Simulation summary

[HSE06] LaMg3Bi3 (space group R-3), calcium substituting for lanthanum (Ca_La): (0/1-) thermodynamic transition level above the valence band edge = 0.01 eV, (0/1-) thermodynamic transition level below the conduction band edge = 1.03 eV
[HSE06] Ca2Ti3O8 (space group C2/m), Ca vacancy (remark: further charges may be stable): (4+/3+) thermodynamic transition level above the valence band edge = 0.74 eV, (4+/3+) thermodynamic transition level below the conduction band edge = 3.67 eV, (3+/2+) thermodynamic transition level above the valence band edge = 1.50 eV, (3+/2+) thermodynamic transition level below the conduction band edge = 2.91 eV, (2+/2-) thermodynamic transition level above the valence band edge = 1.54 eV, (2+/2-) thermodynamic transition level below the conduction band edge = 2.88 eV